First-principles data

CuHg2AlS4 (I-4) by AMSET without the carriers' screening of phonons (r2SCAN's bands fitted to HSE06's, with spin-orbit coupling) -> μ<sub>h</sub> (AMSET, 600 K) 5 cm2/V·s, maximum p-type power factor at 600 K from AMSET 11.9 μW/(cm K²), AMSET thermopower at 600 K for 10¹⁹ cm⁻³ hole doping 514 μV/K, maximum p-type thermoelectric figure of merit at 600 K (assumed κ<sub>L</sub>) 0.52, AMSET hole mobility along the second-best axis at 600 K 5 cm2/V·s, polar optical phonon scattering rate of holes in the pure crystal at 600 K 300.6 per ps